{"compound": "lithium tetrachlorozincate", "space_group": "Fd-3m", "method": "r2SCAN+rVV10", "E_form [eV per atom]": -1.83}
{"compound": "HfSnO4", "space_group": "P21/c", "method": "GGA-PBEsol", "E_form [eV per atom]": -2.61}
{"compound": "GeNF", "space_group": "P2_13", "method": "r²SCAN", "E_form [eV per atom]": -1.09}
{"compound": "Be2PdLi", "space_group": "F-43m", "method": "r²SCAN", "E_form [eV per atom]": -0.17}